Simulation summary

Calculations on the Ba-Ag-Ga-Sn compound BaAg2GaSn (Imm2, #44) with GGA-PBEsol yield a longitudinal speed of sound in a polycrystal of 3.344 km/s, a transverse speed of sound in a polycrystal of 1.636 km/s and an elastic Debye temperature of 189.3 K. Calculations on the Ru-Cu compound Ru7Cu (Fm-3m, #225) with MACE-MPA-0 (machine-learned potential) yield a longitudinal speed of sound in a polycrystal of 6.488 km/s, a transverse speed of sound in a polycrystal of 3.610 km/s and an elastic Debye temperature of 499.5 K. Calculations on the Ti-Ni-Pt-Al compound Ti2NiPtAl10 (I4/mmm, #139) with GGA-PBEsol yield a longitudinal speed of sound in a polycrystal of 6.517 km/s, a transverse speed of sound in a polycrystal of 3.568 km/s and an elastic Debye temperature of 473.0 K. Calculations on Ga2Al2B3N7 (Imm2, #44) with GGA-PBEsol yield a longitudinal speed of sound in a polycrystal of 10.31 km/s, a transverse speed of sound in a polycrystal of 6.096 km/s and an elastic Debye temperature of 983.2 K. With HSE, we obtain for the Hf-Zn-Al-Ga compound HfZn3AlGa2 (C2/m, #12) a longitudinal speed of sound in a polycrystal of 4.659 km/s, a transverse speed of sound in a polycrystal of 2.742 km/s and an elastic Debye temperature of 343.8 K. Calculations on the Y-Rh-In compound Y2Rh2In (Immm, #71) with GGA-PBEsol yield a longitudinal speed of sound in a polycrystal of 4.460 km/s, a transverse speed of sound in a polycrystal of 2.100 km/s and an elastic Debye temperature of 256.3 K. Calculations on MgZrIrAl (F-43m) with MACE-MPA-0 (machine-learned potential) yield a longitudinal speed of sound in a polycrystal of 5.435 km/s, a transverse speed of sound in a polycrystal of 2.788 km/s and an elastic Debye temperature of 362.2 K. Calculations on NbW3C4 (niobium tungsten carbide) (Fmm2, #42) with GGA-PBEsol yield a longitudinal speed of sound in a polycrystal of 7.155 km/s, a transverse speed of sound in a polycrystal of 4.228 km/s and an elastic Debye temperature of 636.4 K. With PET-OMat-S (machine-learned potential), we obtain for the Mg-Sc-Ir-Ni compound MgScIrNi (F-43m, #216) a longitudinal speed of sound in a polycrystal of 4.705 km/s, a transverse speed of sound in a polycrystal of 2.365 km/s and an elastic Debye temperature of 316.4 K. With GGA-PBEsol, we obtain for Ru4Zn3NiP4 (ruthenium zinc nickel phosphide) (P-43m, #215) a longitudinal speed of sound in a polycrystal of 5.686 km/s, a transverse speed of sound in a polycrystal of 2.421 km/s and an elastic Debye temperature of 340.4 K. With GGA-PBEsol, we obtain for the Gd-Zn-Ga compound Gd9ZnGa2 (Cmmm, #65) a longitudinal speed of sound in a polycrystal of 2.967 km/s, a transverse speed of sound in a polycrystal of 1.705 km/s and an elastic Debye temperature of 188.6 K.